Calculated properties

Within r2SCAN+rVV10, orthorhombic TaTe₂ (No. 42) is found to have a volume of the unit cell (Z = 4) of 336.1 Å³.
hexagonal MgRh₃SiB (No. 189) was studied in r2SCAN meta-GGA, where its unit cell volume equals 225.2 Å³ and its number of formula units Z equals 3.
tetragonal CdZnS₂ (No. 115) was studied in DFT (PBEsol), where its volume of the conventional unit cell equals 88.68 Å³ and its number of formula units Z equals 1.
monoclinic In₂Al₄AsPSb₄ (No. 8) was studied in HISS+SOC, where its unit cell volume equals 673.1 Å³ and its number of atoms in the cell equals 24.
rhombohedral CoHfF₆ (No. 166) was studied in r2SCAN+U, where its conventional cell volume (hexagonal axes) equals 392.9 Å³ and its number of atoms in the cell equals 24.
tetragonal TaNi₆Ga (No. 123) was studied in DFT (PBEsol), where its volume of the conventional unit cell equals 91.36 Å³ and its number of atoms in the cell equals 8.
Within r2SCAN+rVV10, tetragonal KNaAl₂Te₂S₂ (No. 90) is found to have a conventional cell volume of 419.4 Å³ and a number of formula units Z of 2.
Within DFT (PBE), scheelite-type CaZnF₄ is found to have a volume of the conventional unit cell of 320.6 Å³, a number of atoms in the cell of 24 and a volume per atom of 13.36 Å³.
Within r2SCAN+rVV10, Ta4WSb3As (Cm) is found to have a conventional cell volume (18 atoms) of 356.0 Å³ and a volume per atom of 19.78 Å³.
YScTa2O8 (P2) was studied in DFT (PBEsol), where its conventional cell volume equals 144.9 Å³, its number of atoms in the cell equals 12 and its volume per atom equals 12.07 Å³.
Within DFT-LDA, orthorhombic Ba₂SrMgS₄ (No. 65) is found to have a cell volume of 431.0 Å³ and a number of atoms in the cell of 16.
Within DFT (PBE), hexagonal Fe₂STe (No. 187) is found to have a volume of the unit cell of 66.81 Å³ and a number of formula units Z of 1.
Within DFT (PBEsol), hexagonal CuAu₆In₂ (No. 189) is found to have a conventional cell volume (9 atoms) of 156.2 Å³.
rhombohedral Mn₃Co₄ (No. 166) was studied in DFT-LDA, where its unit-cell volume (hexagonal axes, 21 atoms) equals 205.1 Å³.
Within DFT-LDA, orthorhombic Ti₅In₃ (No. 65) is found to have a conventional cell volume of 279.2 Å³ and a number of atoms in the cell of 16.
Within DFT (PBEsol), HfZrO4 (P2/c) is found to have a unit cell volume (12 atoms) of 167.9 Å³.